According to r²SCAN, Sc4Ni2AlGe4 in C2/m has a perceptual lightness L* of 76, a CIELAB a* of -1, a CIELAB b* of 3 and a C* value in CIELAB color space of 3.
According to r²SCAN, NdCr<sub>2</sub>Si<sub>2</sub> in I4/mmm has a perceptual lightness L* of 77, a CIELAB a* of 1, a CIELAB b* of 6 and a C* value in CIELAB color space of 6.
At the r²SCAN level, Ti4BN2 in Cmcm shows a perceptual lightness L* of 74, a CIELAB a* of 3, a CIELAB b* of 0.00 and a C* value in CIELAB color space of 4.
At the r²SCAN level, Cr<sub>2</sub>C in P-31m shows a perceptual lightness L* of 80, a CIELAB a* of 0.00, a CIELAB b* of 1 and a C* value in CIELAB color space of 1.
At the r²SCAN level, Ca<sub>2</sub>Fe<sub>2</sub>Co<sub>3</sub>C<sub>4</sub> in Fmmm shows a perceptual lightness L* of 76, a CIELAB a* of 2, a CIELAB b* of 2 and a C* value in CIELAB color space of 3.
At the r²SCAN level, Mg<sub>2</sub>NiPd in P4/mmm shows a perceptual lightness L* of 82, a CIELAB a* of 1, a CIELAB b* of 0.00 and a C* value in CIELAB color space of 1.
According to r²SCAN, Ca4Au3In in Pmm2 has a perceptual lightness L* of 80, a CIELAB a* of 3, a CIELAB b* of 14 and a C* value in CIELAB color space of 15.
According to r²SCAN, Y<sub>2</sub>Au<sub>4</sub>ZnSi<sub>3</sub> in P-4m2 has a perceptual lightness L* of 74, a CIELAB a* of -3, a CIELAB b* of -2 and a C* value in CIELAB color space of 4.
At the r²SCAN level, Ba<sub>3</sub>Zn<sub>5</sub> in P6<sub>3</sub>/mmc shows a perceptual lightness L* of 78, a CIELAB a* of 7, a CIELAB b* of 13 and a C* value in CIELAB color space of 15.
At the r²SCAN level, Ni2PdAl2 in P4/mbm shows a perceptual lightness L* of 77, a CIELAB a* of 3, a CIELAB b* of 1 and a C* value in CIELAB color space of 3.
At the r²SCAN level, C15 LaOs<sub>2</sub> shows a perceptual lightness L* of 85, a CIELAB a* of 2, a CIELAB b* of 5 and a C* value in CIELAB color space of 6.
At the r²SCAN level, Mg<sub>3</sub>TiTa<sub>3</sub>N<sub>8</sub> in R-3m shows a perceptual lightness L* of 60, a CIELAB a* of -4, a CIELAB b* of -9 and a C* value in CIELAB color space of 10.
At the r²SCAN level, HfAsTe in Immm shows a perceptual lightness L* of 70, a CIELAB a* of -1, a CIELAB b* of 3 and a C* value in CIELAB color space of 3.
According to r²SCAN+rVV10, PdAu<sub>2</sub>Bi<sub>4</sub> in R-3m has a perceptual lightness L* of 86, a CIELAB a* of 0.00, a CIELAB b* of 4 and a C* value in CIELAB color space of 4.
At the r²SCAN level, Mg<sub>2</sub>PtAl<sub>6</sub> in P-3m1 shows a perceptual lightness L* of 86, a CIELAB a* of 1, a CIELAB b* of 1 and a C* value in CIELAB color space of 2.
At the r²SCAN+rVV10 level, Ca<sub>2</sub>RhB in R3m shows a perceptual lightness L* of 80, a CIELAB a* of -11, a CIELAB b* of 9 and a C* value in CIELAB color space of 14.
According to r²SCAN, Y<sub>4</sub>Ir<sub>4</sub>Ga in C2/m has a perceptual lightness L* of 77, a CIELAB a* of 1, a CIELAB b* of 2 and a C* value in CIELAB color space of 2.
At the r²SCAN level, PdCuSn<sub>2</sub> in P-3m1 shows a perceptual lightness L* of 89, a CIELAB a* of -3, a CIELAB b* of 3 and a C* value in CIELAB color space of 4.
At the r²SCAN level, Pd<sub>7</sub>ZnSb<sub>2</sub>As<sub>2</sub> in I4/mmm shows a perceptual lightness L* of 85, a CIELAB a* of 0.00, a CIELAB b* of 4 and a C* value in CIELAB color space of 4.
At the r²SCAN+rVV10 level, Y6C2O in C2/m shows a perceptual lightness L* of 64, a CIELAB a* of 2, a CIELAB b* of 4 and a C* value in CIELAB color space of 5.
According to r²SCAN, RhPd<sub>3</sub>Si<sub>2</sub> in Pmc2<sub>1</sub> has a perceptual lightness L* of 76, a CIELAB a* of -1, a CIELAB b* of 3 and a C* value in CIELAB color space of 3.
According to r²SCAN+rVV10, Rb2RhCl6 in Fm-3m has a perceptual lightness L* of 43, a CIELAB a* of -2, a CIELAB b* of -9 and a C* value in CIELAB color space of 9.
According to r²SCAN, Sc<sub>4</sub>PbC<sub>2</sub>S in P-6m2 has a perceptual lightness L* of 73, a CIELAB a* of 1, a CIELAB b* of 7 and a C* value in CIELAB color space of 7.
According to r²SCAN, LaMgNi<sub>2</sub> in P6<sub>3</sub>/mmc has a perceptual lightness L* of 80, a CIELAB a* of 0.00, a CIELAB b* of 5 and a C* value in CIELAB color space of 5.
According to r²SCAN, La<sub>4</sub>CuN in Pmmn has a perceptual lightness L* of 77, a CIELAB a* of -2, a CIELAB b* of 6 and a C* value in CIELAB color space of 6.
According to r²SCAN, Ir<sub>3</sub>ZnIn<sub>2</sub> in P4/mmm has a perceptual lightness L* of 76, a CIELAB a* of 1, a CIELAB b* of 4 and a C* value in CIELAB color space of 4.
At the r²SCAN level, HfIrPdIn in F-43m shows a perceptual lightness L* of 69, a CIELAB a* of -5, a CIELAB b* of 0.00 and a C* value in CIELAB color space of 6.
According to r²SCAN+rVV10, RbPbBi in Imm2 has a perceptual lightness L* of 88, a CIELAB a* of 0.00, a CIELAB b* of 4 and a C* value in CIELAB color space of 4.
At the r²SCAN level, La<sub>3</sub>Au<sub>3</sub>Zn<sub>8</sub> in Immm shows a perceptual lightness L* of 83, a CIELAB a* of 1, a CIELAB b* of 0.00 and a C* value in CIELAB color space of 1.
According to r²SCAN, BaPd2Ge2 in Cmcm has a perceptual lightness L* of 74, a CIELAB a* of 3, a CIELAB b* of 7 and a C* value in CIELAB color space of 8.
At the r²SCAN level, CaRhSi2 in Cmcm shows a perceptual lightness L* of 72, a CIELAB a* of 6, a CIELAB b* of 5 and a C* value in CIELAB color space of 8.
According to r²SCAN, YNiCuSn in F-43m has a perceptual lightness L* of 77, a CIELAB a* of 6, a CIELAB b* of 7 and a C* value in CIELAB color space of 9.